Calculated properties

Crystal & Space group & Functional & Result & measured \\
\hline
SnP$_{2}$O$_{6}$ & Cc & DFT (r2SCAN) & energy above hull 27 meV/atom; cohesive energy 5.12 eV/atom; density 3.00 g/cm³; formation energy with spin-orbit coupling -2.106 eV/atom & SnP2O6 (amorphous): density = 3.38 g/cm³ (296 K) \\
NaGaH3 & P21/c & DFT (r2SCAN) & energy above hull 8 meV/atom; cohesive energy 2.36 eV/atom; density 2.24 g/cm³ & - \\